First-principles data

At the r²SCAN level, tetragonal Sr2NiIr3As4 (P-4m2, #115) shows a real dielectric function ε1(633 nm) of -3.6 and an ε2 at 633 nm of 10. According to r2SCAN+U, orthorhombic CuNi3O6 (Cmmm, #65) has an optical absorption per unit volume of a small spherical particle in water between 400 and 700 nm of 17 μm²/μm³ and an optical absorption per unit volume of a small spherical particle in water between 700 and 1350 nm of 7.4 μm²/μm³. At the r2SCAN+rVV10 level, Ta(110) on TiO2(110) (brookite structure) (remark: this method failed a lab check: a work of adhesion's change between two substrates) shows a work of separation W_sep of 2.61 J/m², a work of adhesion (limited to the metal's work of cohesion) of 2.61 J/m² and a Young contact angle θY of 95.0 degrees. According to r2SCAN + SOC, Ag5(PO4)Te (P4/nmm) (remark: The undoped crystal's own electrons and holes change the coefficient by 10 μV/K or more up to 10¹⁹ per cm³ at 900 K, and the second set's often at heavier doping and lower temperature too. Those values hang on the gap, and on giving electrons and holes the same relaxation time. r2SCAN usually makes a gap too narrow. HSE06 gives these bands a gap of 1.37 eV) has a S (undoped, τ ∝ 1/DOS, 600 K) of -571 uV/K and a S (undoped, τ ∝ 1/DOS, 900 K) of -386 uV/K. According to r²SCAN, trigonal W2VSi2C5 (P3m1, #156) has a lowest ω_opt(Γ) (< 0 if imaginary) of 56.25 cm^-1. At the r²SCAN level, Na2MgHfTe4 (P2/m) shows a lowest ω_opt(Γ) (< 0 if imaginary) of 42.55 cm^-1. At the r²SCAN level, tetragonal CeUN2H (P4/nmm, #129) shows a V/N of 13.7 Å³ per atom. According to r2SCAN+rVV10, rhombohedral K4ScNp3Se8 (R-3m, #166) has an average K Bader charge of 0.80 e, an average Sc Bader charge of 1.83 e, an average Np Bader charge of 1.79 e and an average Se Bader charge of -1.30 e. At the r²SCAN level, interstitial He in SrTa2O6 (P42/mnm) shows a binding energy of a single interstitial He atom of -0.58 eV, a volume change on inserting one He atom of -11.4 Å^3 and a change in the cell's net magnetic moment due to a single helium interstitial of 0.00 μ_B. At the r2SCAN+rVV10 level, monoclinic Rb2PbCl4F2 (C2/m, #12) shows a V/N of 25.1 Å³ per atom. According to r²SCAN, orthorhombic Ga2SiSe (Pna21, #33) has a net spin moment of 0.00 μB/atom. At the r2SCAN and HSE06 level, tetragonal Ba2Mn2OSe2F2 (I4/mmm, #139) shows a highest infrared-active longitudinal optical mode frequency of 431 cm^-1. At the PBEsol + SOC level, hexagonal Hf2S (P63/mmc, #194) shows a Drude plasma frequency in the a direction of 3.0 eV and a plasma frequency ωp along c of 3.2 eV. At the r²SCAN level, orthorhombic V6MoCr5 (Cmmm, #65) shows an occupation n_3d per V atom of 3.9, an occupied V 3d band centre relative to EF of -1.58 eV, an occupation n_4d per Mo atom of 5.5, an occupied Mo 4d band centre relative to EF of -2.14 eV, an occupation n_3d per Cr atom of 5.2 and an occupied Cr 3d band centre relative to EF of -1.62 eV. At the r2SCAN+rVV10 level, orthorhombic RbScCl4 (Pbcn, #60) shows an electric field gradient Vzz at Rb of 2.17 ×10²¹ V/m², an EFG asymmetry parameter η at the Rb site of 0.90, an unsigned quadrupole coupling constant (QCC) of Rb of 7.01 MHz, a Rb NQR frequency ν_NQR (highest line) of 3.95 MHz, an electric field gradient Vzz at Sc of 1.48 ×10²¹ V/m² and an EFG asymmetry parameter η at the Sc site of 0.20. According to r2SCAN + SOC, electrons in tetragonal AgHg2InTe4 (I-42m, #121) (remark: The undoped crystal's own electrons and holes change the coefficient by 10 μV/K or more up to 10¹⁸ per cm³ at 300 K, up to 10¹⁸ at 600 K and up to 10¹⁹ at 900 K, and the second set's often at heavier doping and lower temperature too. Those values hang on the gap, and on giving electrons and holes the same relaxation time. r2SCAN usually makes a gap too narrow. HSE06 gives these bands a gap of 0.25 eV) has a maximum power factor divided by relaxation time at 300 K of 0.53 ×10¹⁰ W/(m K² s), a maximum power factor divided by relaxation time at 600 K of 2.3 ×10¹⁰ W/(m K² s) and a maximum power factor divided by relaxation time at 900 K of 6.2 ×10¹⁰ W/(m K² s). At the r²SCAN level, Y3O3Se (R-3) shows an energy above the convex hull of 34 meV atom⁻¹, an atomisation energy per atom of 6.68 eV/atom and a volumetric mass density of 5.16 g/cm3. At the r²SCAN level, B2 ZrPd shows a real dielectric function ε1(633 nm) of -13 and an ε2 at 633 nm of 8.7. According to HSE, monoclinic Lu2Si2S7 (C2/m, #12) has an avg. 1NN shell distance (S site) of 2.112 angstrom. At the r2SCAN with HSE06's shift level, a-Se-As-Te-Ge (22 at.% As, 19 at.% Te and 15 at.% Ge, balance Se) (remark: a learned potential made the glass) shows a refractive index at a wavelength of 1550 nm of 2.965. According to r2SCAN+rVV10, a random alloy of CdSn0.9Ge0.1As2 (I-42d, #122) has an average Sn–As nearest-neighbor distance of 2.61 angstrom and an average Ge–As nearest-neighbor distance of 2.45 angstrom. At the HSE06+BSE level, rhombohedral Mg2YbWO6 (R3, #146) (fixed Mg2ScWO6 cell) shows a binding energy of the first direct exciton of 1.302 eV, a first bright exciton energy EX of 3.998 eV and a refractive index at 589 nm including excitonic effects of 2.141. At the r2SCAN+U level, cubic CuNi2O4 (Fd-3m, #227) shows a net spin moment of 0.14 μB/atom. According to r²SCAN, rhombohedral Y4PdCu2Zn (R-3m, #166) has an elastic shear modulus of 36.0 GPa, a Young's modulus E of 93.5 GPa, a Poisson ratio of 0.30, a volumetric mass density of 6.34 g/cm3, a bulk modulus of elasticity of 76.9 GPa and a universal elastic anisotropy (AU) of 0.00.